Computed values

SnRuSe [P21/c] by r²SCAN -> 450 nm reflectance 45 %, 550 nm reflectance 44 %, 633 nm reflectance 42 %, 650 nm reflectance 42 %
La$_{2}$O$_{5}$Sr$_{2}$ [Cmce] by r2SCAN+SOC -> spin splitting ΔE$_{VB}$ 0.00 meV, valence-band spin-splitting strength α$_{v}$ 0.00 eV Å, spin splitting of the conduction band 0.00 meV, conduction-band spin-splitting coefficient α 0.00 eV Å